r2SCAN+rVV10 run on RhHg2KBr8 in P-1, triclinic finished: energy above the convex hull = 33 meV per atom, cohesive energy per atom = 2.44 eV per atom, ρ = 5.58 g/cm³, ΔEf with SOC = -0.758 eV per atom
DFT-r2SCAN run on Ag3Y2 in I4/mmm, tetragonal finished: wavelength of the dip in R(λ) = 440 nm, reflectivity at the dip wavelength = 40 %
DFT-PBEsol run on ZnCuAl4O8 in F-43m finished: net magnetization = 0.07 μB/atom
r2SCAN+rVV10 run on Mg2NaKF6 in Fm-3m, cubic finished: modulus of rigidity = 52 GPa, E = 129 GPa
DFT-r2SCAN run on MoSr3N4 in C2/c, monoclinic finished: elastic tensor component C46 = 2.3 GPa
DFT-r2SCAN run on LaErLi2Si2 in P-3m1 finished: formation energy = -0.68 eV per atom
DFT-r2SCAN run on BaCuO2(O2) in P-1 finished: root-mean-square displacement of oxygen atoms along a at 298 K = 0.126 Å, root-mean-square displacement of oxygen atoms along b at 298 K = 0.111 Å, r.m.s. amplitude of thermal vibration of O along the c-axis at T = 298 K = 0.136 Å
r2SCAN+rVV10 run on CaLiCs2Br5 in Cmc2_1, orthorhombic finished: me* = 0.86 m₀
DFT-HSE06 run on AlGaNiRu in Pmmm, orthorhombic, neutral ruthenium antisite on the nickel site, supercell of 32 atoms finished: DOS within ~0.4 eV of EF = 0.162 states/eV per atom
DFT-r2SCAN run on Mg2AcH7 in P4_12_12, tetragonal finished: mean atoms-in-molecules (AIM) charge on Ac = 2.00 e, mean atoms-in-molecules (AIM) charge on Mg = 1.69 e, mean atoms-in-molecules (AIM) charge on H = -0.77 e
r2SCAN+rVV10 run on CsIn2Cl3 in Pmc21 finished: Vzz(Cs) = -3.49 ×10²¹ V/m², η of the EFG at Cs = 0.26, Cs quadrupolar coupling magnitude = 0.289 MHz, maximum cesium nuclear quadrupole resonance (NQR) frequency = 0.062 MHz
r2SCAN+rVV10 run on Tl2HgSiS4 in I-42m finished: Vzz(Tl) = -9.84 ×10²¹ V/m², Vzz(Si) = -0.45 ×10²¹ V/m², η of the EFG at Si = 0.00, Vzz(S) = 8.38 ×10²¹ V/m², η of the EFG at S = 0.96